First-principles data

1. Co2 Cu1 Ge3 in C2/m: r²SCAN magnetic moment 0.00 μB per formula unit
2. Tl2ReBr6 in C2/m: vdW-DF2 (remark: not the ground state) magnetic moment 3.00 μB per formula unit
3. Co6 Mo1 W1 in Cmmm: LDA (remark: another spin order may be lower) magnetic moment 2.09 μB per formula unit
4. La4CuCrO8 in P4/mmm: PBE+U magnetic moment 0.00 μB per formula unit